First-principles data

[rev-vdW-DF2] HNiSe2 in Pmn21: cell volume = 135.3 Å³, number of atoms in the cell = 8
[WC] NZr2 in P4_2/mnm: cell volume V (Z = 2) = 94.24 Å³
[r2SCAN+rVV10] Br3NbSe in P2/c: volume of the conventional unit cell = 566.0 Å³, number of formula units Z = 4
[r²SCAN] NiMnS2 in R-3m: unit cell volume (hexagonal axes) = 194.5 Å³, number of formula units Z = 3
[GGA-PBEsol] Al3In4N7 in R3m: unit cell volume (hexagonal axes, 42 atoms) = 450.4 Å³
[r²SCAN] SrHCl (strontium hydride chloride) in P4/nmm: unit cell volume = 117.5 Å³, number of formula units Z = 2
[r²SCAN] Pb4CmF11 in R3m: unit-cell volume (hexagonal axes) = 761.3 Å³, number of atoms in the cell = 48
[GGA-PBEsol] CdGe2ZnO4 in Cmmm: cell volume V = 192.2 Å³, number of formula units Z = 2
[SevenNet-l3i5 (machine-learned potential)] Al3Ir in C2/m: unit cell volume = 119.0 Å³, number of atoms in the cell = 8
[RPBE] C40 tantalum disilicide in P6_222: cell volume = 133.7 Å³, number of atoms in the cell = 9
[SevenNet-l3i5+D3(BJ) (machine-learned potential)] Be2CdMgTe4 in P3m1: cell volume V = 222.9 Å³, number of formula units Z = 1
[GGA-PBEsol] cubic perovskite CsCdF3 in Pm-3m: unit-cell volume (5 atoms) = 89.40 Å³
[HSE12s] HgZn3S2Se2 in Pmm2: unit cell volume (8 atoms) = 183.3 Å³, volume per atom = 22.92 Å³
[PET-OMat-S (machine-learned potential)] InPt5 in P-62m: volume of the conventional unit cell (Z = 1) = 98.23 Å³
[PET-OMAD-S (machine-learned potential)] RuSnTiZn in I-4m2: cell volume V = 124.6 Å³, number of atoms in the cell = 8
[r²SCAN] BEu3N3 in P4/mmm: cell volume = 111.4 Å³, number of formula units Z = 1
[GGA-PBEsol] GdPt2 in Fd-3m: unit cell volume = 441.8 Å³, number of formula units Z = 8
[r²SCAN] CNi6Zn2 in Fm-3m: cell volume = 377.3 Å³, number of atoms in the cell = 36, volume per atom = 10.48 Å³
[r²SCAN] Cl6PdTi in C2: cell volume (Z = 16) = 4476 Å³
[DFT-LDA] MgGa2SnN4 in Pmm2: conventional cell volume (Z = 1) = 98.36 Å³
[r²SCAN] monoclinic gallium(III) sulfide: conventional cell volume = 440.0 Å³, number of formula units Z = 4
[PET-OMAD-S (machine-learned potential)] RhW in P4/mmm: volume of the conventional unit cell (Z = 1) = 28.88 Å³
[HSE] Pb2SSe2Sn2Te in Pmm2: unit-cell volume = 238.8 Å³, number of formula units Z = 1, volume per atom = 29.85 Å³
[r²SCAN] Na2RuTeO6 in R3: conventional cell volume (hexagonal axes, Z = 3) = 378.6 Å³
[r²SCAN] Y2CoGe in Amm2: unit cell volume = 170.9 Å³, number of atoms in the cell = 8
[r²SCAN] Ir2Pd7Ta3 in C2/m: volume of the conventional unit cell = 362.9 Å³, number of atoms in the cell = 24
[GGA-PBEsol] PdCoGaAl in P4mm: unit cell volume = 51.15 Å³, number of formula units Z = 1
[GGA-PBE] GeHfO4 in Cmmm: unit cell volume (Z = 2) = 134.5 Å³, volume per atom = 11.21 Å³
[GFN1-xTB (tight binding)] C6Si5V in P-4m2: unit cell volume = 134.2 Å³, number of atoms in the cell = 12
[BLYP] CoSb3 in Im-3: conventional cell volume = 811.8 Å³, number of formula units Z = 8
[PBE+D3(BJ)] AsI3 (arsenic triiodide) in R-3 (remark: doubtful): unit cell volume (hexagonal axes) = 870.8 Å³, number of atoms in the cell = 24
[PBE+D3(BJ)] WMoSSe3 in P3m1: unit cell volume = 114.9 Å³, number of formula units Z = 1